Q: What does PBEsol on HSE06 bands+SOC give for electrons in rock-salt PbSe in Fm-3m (remark: The mobility isn't shown to be converged with the carriers' mesh of wavevectors; HSE06's gap is hardly wider than PBEsol's, or is narrower, as it can be where PBEsol inverts the bands. The scattering would then be that of the wrong states, so the values are doubtful)?
A: The effective DOS N_eff (T = 300 K) is 0.31 ×10¹⁹ per cm³, the modelled thermopower at 300 K for a carrier density of 1 × 10¹⁸ cm⁻³ is -310 μV K⁻¹, the modeled maximum power factor at 300 K is 44 μW/(cm K²), the high-frequency relative permittivity is 21.6, the static relative permittivity is 185.3 and the maximum phonon energy is 18 meV.